Computed values

r2SCAN+rVV10 predicts that Au₂MoO₄(CO₂) [I-42m] has a total spin moment of 0.00 μB per formula unit.
r2SCAN gives Ag2InGaTe4 [I-4] a total spin moment of 0.00 μB per formula unit.
r2SCAN gives Sr₂MoOS₃ [Pc] a total spin moment of 0.00 μB per formula unit.
r2SCAN+rVV10 predicts that CoCu₁₁ [C2/m] (remark: another spin order may be lower) has a total spin moment of 1.88 μB per formula unit.